Computed values

Within r2SCAN, the La-Mg-Pd-Pt compound La2Mg4PdPt in Amm2, No. 38 is found to have a reflectivity for light of wavelength 450 nm of 56 %, a reflectivity for light of wavelength 550 nm of 62 %, a reflectivity for light of wavelength 633 nm of 62 % and a reflectivity for light of wavelength 650 nm of 62 %.

the Zr-Rh-Ir compound Zr3RhIr2 in Immm, No. 71 was studied in r2SCAN, where its reflectivity for light of wavelength 450 nm equals 48 %, its reflectivity for light of wavelength 550 nm equals 50 %, its reflectivity for light of wavelength 633 nm equals 57 % and its reflectivity for light of wavelength 650 nm equals 57 %.

Mg3Pd12Pt in P4/mmm was studied in r2SCAN, where its reflectivity for light of wavelength 450 nm equals 60 %, its reflectivity for light of wavelength 550 nm equals 62 %, its reflectivity for light of wavelength 633 nm equals 68 % and its reflectivity for light of wavelength 650 nm equals 70 %.

Within r2SCAN, the Y-Pd-Ga compound Y4Pd3Ga16 in P4/mmm, No. 123 is found to have a reflectivity for light of wavelength 450 nm of 63 %, a reflectivity for light of wavelength 550 nm of 63 %, a reflectivity for light of wavelength 633 nm of 64 % and a reflectivity for light of wavelength 650 nm of 64 %.

BaCu3 in P63/mmc was studied in r2SCAN, where its reflectivity for light of wavelength 450 nm equals 51 %, its reflectivity for light of wavelength 550 nm equals 50 %, its reflectivity for light of wavelength 633 nm equals 58 % and its reflectivity for light of wavelength 650 nm equals 60 %.

Within r2SCAN, the Tb-Pd-Ga compound Tb4PdGa12 in Im-3m, No. 229 is found to have a reflectivity for light of wavelength 450 nm of 65 %, a reflectivity for light of wavelength 550 nm of 61 %, a reflectivity for light of wavelength 633 nm of 61 % and a reflectivity for light of wavelength 650 nm of 62 %.

the Mg-In-Sn compound Mg2InSn2 in P4/mbm, No. 127 was studied in r2SCAN, where its reflectivity for light of wavelength 450 nm equals 80 %, its reflectivity for light of wavelength 550 nm equals 82 %, its reflectivity for light of wavelength 633 nm equals 81 % and its reflectivity for light of wavelength 650 nm equals 80 %.

the Sr-Pt-Ga compound SrPtGa in P63/mmc, No. 194 was studied in r2SCAN, where its reflectivity for light of wavelength 450 nm equals 54 %, its reflectivity for light of wavelength 550 nm equals 54 %, its reflectivity for light of wavelength 633 nm equals 47 % and its reflectivity for light of wavelength 650 nm equals 47 %.